First-principles data

Compound	Symmetry	Case	Method	Remark	Result
Zn7Ir5Sr	Imm2	-	r²SCAN	-	states at the Fermi level per eV per atom of its element (Sr 4d) 0.35; states at the Fermi level per eV per atom of its element (Ir 5d) 0.72; states at the Fermi level per eV per atom of its element (Zn 3d) 0.016
BaNbO3 (110)/CuAlSe2 (101) interface	-	-	r2SCAN+rVV10	-	shortest distance across 1.76 Å; interface dipole -1.52 eV
V3MoO6	R3	-	PBEsol+U	-	largest longitudinal e 0.48 C/m²; largest longitudinal d 1.4 pC/N; largest shear d 19.4 pC/N; size of hydrostatic d 1.9 pC/N; largest longitudinal g 8.8 mV m/N; largest thickness coupling k2 0.5 %
SmLaNI2Br	C2/m	-	r2SCAN+rVV10	-	nearest neighbours (Sm–N) 2.30 Å; nearest neighbours (La–N) 2.47 Å; nearest neighbours (Sm–Br) 2.96 Å; nearest neighbours (Sm–I) 3.17 Å; nearest neighbours (La–I) 3.27 Å
AuCu3-type Bi3La	-	-	r2SCAN+rVV10	-	band centre from the Fermi level (filled shells, Bi 6p) -2.73 eV
ScLi4SbO6	C2	-	r²SCAN	-	electrons per atom (filled shells, O 2p) 5.2; band centre from the valence band top (filled shells, O 2p) -1.64 eV
Au8In2Bi	P-1	-	r²SCAN	metallic, and in good metals electrons carry most of the heat	bulk over shear modulus 5.16; longitudinal sound speed 2.65 km/s; transverse sound speed 1.04 km/s; mean sound speed 1.18 km/s; Debye temperature 128 K; minimum lattice thermal conductivity 0.35 W/(m K)
Co2GeO5	C2/m	-	r2SCAN+U	-	density 5.16 g/cm³; energy above competing phases 259 meV/atom
τ-Co21Hf2B6	-	-	PBEsol	-	phonon-limited resistivity at 300 K 28.0 μΩ cm
P-43m Cu3VSe4(110) on F-43m ZnS(110)	-	-	r2SCAN+rVV10 with HSE06 band edges	-	valence offset (film less substrate) 1.41 eV; conduction offset (film less substrate) -0.298 eV
Ba2CaB2O6	C2/m	antisite Ba on the Ca sublattice	r2SCAN with HSE06 band edges	-	unpaired electrons (charge 0) 0.00; unpaired electrons (charge -1) 1
(010) Ga2Mg2Sb2TeSe surface	Pm	-	r2SCAN+rVV10	-	surface energy 0.61 J/m2
Y4TeS2	R-3m	-	r2SCAN+rVV10	-	plasma frequency 1.65 eV; rms Fermi velocity 2.83 ×10⁵ m/s; resistivity times mean free path 55.9 ×10⁻¹⁶ Ω m²; lowest plasma frequency 1.01 eV; highest plasma frequency 1.89 eV; resistivity times mean free path along best axis 42.6 ×10⁻¹⁶ Ω m²
ZnPd5Hf	P4/mmm	neutral Pd interstitial, 28-atom cell, from the pure elements	r2SCAN+SOC	doubtful: it includes the strain energy of another functional's geometry	defect formation energy 0.00 eV
AlKGeSe3	P21/m	-	r2SCAN+rVV10	-	mean Bader basin volume (K) 21.7 Å³; mean Bader basin volume (Al) 5.7 Å³; mean Bader basin volume (Ge) 18.1 Å³; mean Bader basin volume (Se) 34.3 Å³
Ga2In2Cd4SrBa	Amm2	-	PET-OMat-S (machine-learned potential)	without LO-TO splitting	top optical phonon 177 cm-1
GaCuSr	P213	-	r²SCAN	-	mean Bader basin volume (Sr) 21.3 Å³; mean Bader basin volume (Cu) 23.2 Å³; mean Bader basin volume (Ga) 26.3 Å³
Y5Fe2Bi	I4/mcm	-	r²SCAN	-	states at Fermi level with spin-orbit coupling 0.43 per eV per atom
Zn2HgSnS4	I-42m	-3% biaxial strain in the (001) plane	HSE06	-	calculated band gap 1.81 eV
PaNd2K2Se6	C2/m	-	r2SCAN+rVV10	-	net moment without 4f moments 1 μB per formula unit; magnetisation without 4f moments 0.032 T
LaEuPd2	Amm2	-	r²SCAN	-	mean Bader basin volume (La) 23.8 Å³; mean Bader basin volume (Eu) 21.0 Å³; mean Bader basin volume (Pd) 28.1 Å³
Rb4OsO4	C2/m	-	r2SCAN shifted to the HSE06 gap	-	refractive index at long wavelengths 1.87; electronic permittivity 3.48; refractive index at 589 nm 1.95; birefringence at long wavelengths 0.180; birefringence at 589 nm 0.212; onset of direct absorption at 1 per μm 2.21 eV
(001) ZnRh2La2 surface	C2/c	11.5 Å film	rVV10	-	work function 3.75 eV
Zr3Ir on Si (110)	-	-	r2SCAN with HSE06 band edges	this method failed its lab check	electron barrier 0.21 eV; hole barrier 0.91 eV